Calculated properties

TaNb6Mo5 (space group Cmmm) was studied in DFT-r2SCAN, where its plasma frequency equals 6.60 eV, its rms Fermi velocity equals 6.64 ×10⁵ m/s, its resistivity times mean free path equals 8.11 ×10⁻¹⁶ Ω m², its lowest plasma frequency equals 6.01 eV, its highest plasma frequency equals 7.41 eV and its resistivity times mean free path along best axis equals 6.62 ×10⁻¹⁶ Ω m².
Within DFT-r2SCAN, Sr4Ca3Pd2 (space group C2/m) is found to have a plasma frequency of 1.76 eV, a rms Fermi velocity of 2.97 ×10⁵ m/s, a resistivity times mean free path of 50.6 ×10⁻¹⁶ Ω m², a lowest plasma frequency of 1.40 eV, a highest plasma frequency of 1.98 eV and a resistivity times mean free path along best axis of 39.7 ×10⁻¹⁶ Ω m².
Sr3Zn2Al4 (space group P-6m2) was studied in DFT-r2SCAN, where its plasma frequency equals 3.51 eV, its rms Fermi velocity equals 5.05 ×10⁵ m/s, its resistivity times mean free path equals 22.5 ×10⁻¹⁶ Ω m², its lowest plasma frequency equals 3.26 eV, its highest plasma frequency equals 3.95 eV and its resistivity times mean free path along best axis equals 18.1 ×10⁻¹⁶ Ω m².
Within DFT-r2SCAN, SrRh2 (space group Fd-3m) is found to have a plasma frequency of 4.38 eV, a rms Fermi velocity of 4.18 ×10⁵ m/s, a resistivity times mean free path of 13.3 ×10⁻¹⁶ Ω m² and a spin polarisation of current of 38 %.
Within DFT-r2SCAN, Ti3Fe5As4 (space group Pm) is found to have a plasma frequency of 1.29 eV, a rms Fermi velocity of 1.40 ×10⁵ m/s, a resistivity times mean free path of 47.2 ×10⁻¹⁶ Ω m², a lowest plasma frequency of 0.92 eV, a highest plasma frequency of 1.48 eV and a resistivity times mean free path along best axis of 37.1 ×10⁻¹⁶ Ω m².
Within r2SCAN+U+rVV10, MnCrBr6 (space group C2/m) is found to have a plasma frequency of 1.42 eV, a rms Fermi velocity of 1.95 ×10⁵ m/s, a resistivity times mean free path of 56.1 ×10⁻¹⁶ Ω m², a lowest plasma frequency of 0.91 eV, a highest plasma frequency of 2.05 eV and a resistivity times mean free path along best axis of 33.9 ×10⁻¹⁶ Ω m².
LaPt2O4 (space group I41/a) was studied in DFT-r2SCAN, where its plasma frequency equals 2.76 eV, its rms Fermi velocity equals 2.29 ×10⁵ m/s, its resistivity times mean free path equals 23.8 ×10⁻¹⁶ Ω m², its lowest plasma frequency equals 0.63 eV, its highest plasma frequency equals 3.35 eV and its resistivity times mean free path along best axis equals 17.0 ×10⁻¹⁶ Ω m².
CaRh2GaP (space group I4mm) was studied in DFT-r2SCAN, where its plasma frequency equals 4.23 eV, its rms Fermi velocity equals 6.58 ×10⁵ m/s, its resistivity times mean free path equals 18.4 ×10⁻¹⁶ Ω m², its lowest plasma frequency equals 3.81 eV, its highest plasma frequency equals 4.97 eV and its resistivity times mean free path along best axis equals 15.1 ×10⁻¹⁶ Ω m².
Within DFT-r2SCAN, Y2MnIr2 (space group Immm) is found to have a plasma frequency of 2.87 eV, a rms Fermi velocity of 3.14 ×10⁵ m/s, a resistivity times mean free path of 20.8 ×10⁻¹⁶ Ω m², a lowest plasma frequency of 2.59 eV, a highest plasma frequency of 3.05 eV and a resistivity times mean free path along best axis of 18.6 ×10⁻¹⁶ Ω m².
Ca2La3Pd4 (space group P21/c) was studied in DFT-r2SCAN, where its plasma frequency equals 2.08 eV, its rms Fermi velocity equals 2.61 ×10⁵ m/s, its resistivity times mean free path equals 31.8 ×10⁻¹⁶ Ω m², its lowest plasma frequency equals 2.03 eV, its highest plasma frequency equals 2.17 eV and its resistivity times mean free path along best axis equals 29.6 ×10⁻¹⁶ Ω m².
Sn5AsTe4 (space group I4/mmm) was studied in r2SCAN+rVV10, where its plasma frequency equals 3.31 eV, its rms Fermi velocity equals 5.99 ×10⁵ m/s, its resistivity times mean free path equals 28.1 ×10⁻¹⁶ Ω m², its lowest plasma frequency equals 2.56 eV, its highest plasma frequency equals 3.63 eV and its resistivity times mean free path along best axis equals 23.8 ×10⁻¹⁶ Ω m².
Within DFT-r2SCAN, Nb12WSn3 (space group Pmmm) is found to have a plasma frequency of 2.70 eV, a rms Fermi velocity of 2.48 ×10⁵ m/s, a resistivity times mean free path of 18.3 ×10⁻¹⁶ Ω m², a lowest plasma frequency of 2.52 eV, a highest plasma frequency of 2.87 eV and a resistivity times mean free path along best axis of 17.7 ×10⁻¹⁶ Ω m².
Pd3Au4Zn4 (space group Immm) was studied in DFT-r2SCAN, where its plasma frequency equals 6.70 eV, its rms Fermi velocity equals 10.1 ×10⁵ m/s, its resistivity times mean free path equals 11.5 ×10⁻¹⁶ Ω m², its lowest plasma frequency equals 6.45 eV, its highest plasma frequency equals 6.99 eV and its resistivity times mean free path along best axis equals 10.5 ×10⁻¹⁶ Ω m².
Within DFT-r2SCAN, Ti12RhGa3 (space group P4/mmm) is found to have a plasma frequency of 1.73 eV, a rms Fermi velocity of 1.46 ×10⁵ m/s, a resistivity times mean free path of 26.3 ×10⁻¹⁶ Ω m², a lowest plasma frequency of 1.40 eV, a highest plasma frequency of 1.87 eV and a resistivity times mean free path along best axis of 21.9 ×10⁻¹⁶ Ω m².
Within DFT-r2SCAN, Sc2MnGa8 (space group P4/mmm) is found to have a plasma frequency of 4.46 eV, a rms Fermi velocity of 6.06 ×10⁵ m/s, a resistivity times mean free path of 16.5 ×10⁻¹⁶ Ω m², a lowest plasma frequency of 2.88 eV, a highest plasma frequency of 5.07 eV and a resistivity times mean free path along best axis of 13.4 ×10⁻¹⁶ Ω m².
Within DFT-r2SCAN, Ac3AgHg2 (space group Cmmm) is found to have a plasma frequency of 4.00 eV, a rms Fermi velocity of 4.96 ×10⁵ m/s, a resistivity times mean free path of 17.8 ×10⁻¹⁶ Ω m², a lowest plasma frequency of 3.55 eV, a highest plasma frequency of 4.31 eV and a resistivity times mean free path along best axis of 14.9 ×10⁻¹⁶ Ω m².
Within DFT-r2SCAN, ThTiAsO (space group P4/nmm) is found to have a plasma frequency of 1.19 eV, a rms Fermi velocity of 2.42 ×10⁵ m/s, a resistivity times mean free path of 93.6 ×10⁻¹⁶ Ω m², a lowest plasma frequency of 0.73 eV, a highest plasma frequency of 1.36 eV and a resistivity times mean free path along best axis of 71.3 ×10⁻¹⁶ Ω m².
Y4PtZn2Al (space group R-3m) was studied in DFT-r2SCAN, where its plasma frequency equals 3.55 eV, its rms Fermi velocity equals 4.89 ×10⁵ m/s, its resistivity times mean free path equals 20.1 ×10⁻¹⁶ Ω m², its lowest plasma frequency equals 3.49 eV, its highest plasma frequency equals 3.57 eV and its resistivity times mean free path along best axis equals 19.5 ×10⁻¹⁶ Ω m².
Within DFT-r2SCAN, Ba2Pd6InAs (space group R-3m) is found to have a plasma frequency of 1.01 eV, a rms Fermi velocity of 2.47 ×10⁵ m/s, a resistivity times mean free path of 153 ×10⁻¹⁶ Ω m², a lowest plasma frequency of 0.78 eV, a highest plasma frequency of 1.11 eV and a resistivity times mean free path along best axis of 133 ×10⁻¹⁶ Ω m².
Within DFT-r2SCAN, Ni3Pt4B2 (space group C2/m) is found to have a plasma frequency of 4.57 eV, a rms Fermi velocity of 4.30 ×10⁵ m/s, a resistivity times mean free path of 10.8 ×10⁻¹⁶ Ω m², a lowest plasma frequency of 4.00 eV, a highest plasma frequency of 5.45 eV and a resistivity times mean free path along best axis of 7.80 ×10⁻¹⁶ Ω m².
Within DFT-r2SCAN, Ti4In5Al (space group P4/m) is found to have a plasma frequency of 2.55 eV, a rms Fermi velocity of 3.02 ×10⁵ m/s, a resistivity times mean free path of 25.0 ×10⁻¹⁶ Ω m², a lowest plasma frequency of 1.76 eV, a highest plasma frequency of 2.86 eV and a resistivity times mean free path along best axis of 20.9 ×10⁻¹⁶ Ω m².
Within DFT-r2SCAN, BaFeAl3 (space group Pm-3m) is found to have a plasma frequency of 2.00 eV, a rms Fermi velocity of 3.33 ×10⁵ m/s and a resistivity times mean free path of 44.5 ×10⁻¹⁶ Ω m².
Within DFT-r2SCAN, Ba2PdGa10 (space group I4/mmm) is found to have a plasma frequency of 4.15 eV, a rms Fermi velocity of 6.73 ×10⁵ m/s, a resistivity times mean free path of 20.4 ×10⁻¹⁶ Ω m², a lowest plasma frequency of 2.57 eV, a highest plasma frequency of 4.75 eV and a resistivity times mean free path along best axis of 16.1 ×10⁻¹⁶ Ω m².
Within DFT-r2SCAN, SrIn2Sn2 (space group I4/mmm) is found to have a plasma frequency of 6.05 eV, a rms Fermi velocity of 11.3 ×10⁵ m/s, a resistivity times mean free path of 16.5 ×10⁻¹⁶ Ω m², a lowest plasma frequency of 2.40 eV, a highest plasma frequency of 7.22 eV and a resistivity times mean free path along best axis of 11.9 ×10⁻¹⁶ Ω m².